Simulation summary

Within r²SCAN, Sn3S (Pmm2, #25) (+3% biaxial strain in the (001) plane) (remark: doubtful: the k-mesh, or the interpolation on it, may be too coarse) is found to have a density of electronic states g(E) within roughly 0.2 eV on either side of the Fermi level of 0.361 states/eV per atom and a mean magnitude of the group velocity on the Fermi surface of 8.171 10⁵ m/s.
Sn0.44In0.36W0.2Ox glass was studied in r2SCAN+rVV10 (remark: a learned potential made the glass), where its mass density (ρ) equals 6.72 g cm⁻³.
Hg5MgTe6 (R32, #155) was studied in GGA-PBEsol, where its cell volume per atom equals 34.3 Å³ per atom.
Ni2PtCo2Mn3 (Fmm2, #42) was studied in GGA-PBEsol (remark: doubtful), where its density of electronic states g(E) within roughly 0.4 eV on either side of the Fermi level equals 1.169 states/eV per atom, its Voigt–Reuss–Hill shear modulus equals 108.9 GPa, its polycrystalline Young's modulus (Hill) equals 275.8 GPa, its maximum local spin moment equals 2.799 μB, its ν_H equals 0.266 and its polycrystalline P-wave velocity equals 5.630 km/s.
CrRbO3Cl (P2_1/c, #14) was studied in r²SCAN, where its vibrational frequency with the highest IR intensity equals 1005 cm-1, its maximum IR mode intensity equals 499 km/mol, its total integrated IR intensity equals 1456 km/mol and its highest polar longitudinal optical phonon frequency equals 1045 cm-1.
Within r2SCAN with HSE06 band edges, Ce incorporated on the Ge sublattice in Be₂GeSiAs₄ (I4̄) (at the chemical potential limit most favorable to the defect) is found to have a midgap formation energy of 3.13 eV.
Within r²SCAN, the (110) facet of Pd2Ca5 (C2/c, #15) (Ca termination above Pd) is found to have a vacuum work function of 2.77 eV.
Within r2SCAN+rVV10, RbLi2IBr2 (P21/m) is found to have a Li quadrupolar coupling magnitude of 0.094 MHz, a highest NQR transition frequency for Li of 0.052 MHz, an I-site V_zz of -1.67 ×10²¹ V/m², a η of the EFG at I of 0.95, an I quadrupolar coupling magnitude of 27.7 MHz and a highest NQR transition frequency for I of 7.39 MHz.
Within GGA-PBEsol, Ir2MnTa (P4/mmm, #123) is found to have a density of electronic states g(E) within roughly 0.4 eV on either side of the Fermi level of 0.744 states/eV per atom, a spin polarization P close to the Fermi level of -30.22 % and a maximum local spin moment of 2.058 μB.
Within r²SCAN, Ge6SSe4Te (Cm) (remark: doubtful) is found to have an electron effective mass m* of 0.22 m0.
Within PET-MAD-S 1.6 (machine-learned potential), BaCuF3 (Pm-3m, #221) is found to have a Voigt–Reuss–Hill shear modulus of 14.64 GPa, a polycrystalline Young's modulus (Hill) of 41.20 GPa, a C11 of 110.8 GPa, a C12 of 55.28 GPa, a C44 of 9.26 GPa and a ν_H of 0.407.
AlZn2IrBa (P4/mmm, #123) was studied in r²SCAN, where its theoretical E_gap equals 0.00 eV.
A substitutionally disordered alloy of CuGa0.625B0.375S2 (I-42d, #122) was studied in r²SCAN, where its average first-neighbour Ga–S interatomic distance equals 2.28 angstrom and its average first-neighbour B–S interatomic distance equals 1.98 angstrom.
AgAsS (Pnma, #62) (at 300 K) was studied in r²SCAN, where its lattice contribution to the thermal conductivity equals 0.99 W/mK, its phonon thermal conductivity of the isotopically pure crystal equals 0.99 W/mK, its lattice thermal conductivity κ_L for 100 nm grains equals 0.82 W/mK, its phonon thermal diffusivity D_ph equals 0.60 mm²/s, its constant-volume heat capacity equals 1.65 MJ/(m³ K) and its heat-capacity-weighted anharmonic linewidth-to-frequency ratio in percent equals 6.0.
Within r²SCAN, HgOHF (P2_12_12_1, #19) (at 300 K) is found to have an intragrain lattice thermal conductivity along a for a grain size of 100 nm of 1.5 W/mK, a single-grain lattice thermal conductivity κ_l (b axis, 100 nm grain) of 0.86 W/mK and a lattice thermal conductivity κ_L of an individual 100 nm crystallite along the c axis of 3.5 W/mK.
Within r²SCAN, Cu2Rh2La3Si4 (Immm, #71) is found to have a real permittivity ε′ at 633 nm of 1.9 and an imaginary dielectric function ε_2(633 nm) of 13.
Within r2SCAN+U, BiMnO5As (P-1, #2) is found to have a theoretical E_gap of 2.73 eV.
Ir2MgBa3O9 (P-3m1, #164) was studied in r²SCAN, where its G equals 82.9 GPa, its modulus of elasticity equals 210 GPa, its Poisson coefficient equals 0.27, its calculated density equals 8.12 g cm⁻³, its bulk modulus −V(∂P/∂V) equals 150 GPa and its elastic anisotropy index Aᵁ equals 0.07.
Within r2SCAN+rVV10, LiGaBr4 (P21/c) is found to have a B_0 of 14 GPa.
The (201) facet of ludwigite-type Ni2AlO5B was studied in r2SCAN+U, where its surface ionisation energy equals 5.54 eV.
Al3AgPd4La2 (P-4m2, #115) was studied in r²SCAN, where its number of electrons in occupied 5d states per La atom equals 2.0, its DOS-weighted average of E − E_F over occupied La 5d states equals -2.43 eV, its number of electrons in occupied 4f states per La atom equals 0.2, its DOS-weighted average of E − E_F over occupied La 4f states equals -1.97 eV, its number of electrons in occupied 4d states per Pd atom equals 9.3 and its DOS-weighted average of E − E_F over occupied Pd 4d states equals -3.49 eV.
MnP2O7 (P63/m) was studied in HSE, where its largest unsigned sphere-projected magnetic moment among manganese sites equals 2.60 μB.
The (100) facet of Ga4Ba (I4/mmm, #139) (13.6 Å film) was studied in GGA-PBEsol, where its vacuum work function equals 3.58 eV.
Within r²SCAN, BaHfAu2Ga2 (P-6m2) is found to have an absorptive part of the interband relative permittivity at 0.5 eV of 17, an absorptive part of the interband relative permittivity at 0.75 eV of 14, an absorptive part of the interband relative permittivity at 1 eV of 17, an absorptive part of the interband relative permittivity at 1.25 eV of 20, an absorptive part of the interband relative permittivity at 1.5 eV of 25 and an absorptive part of the interband relative permittivity at 2 eV of 15.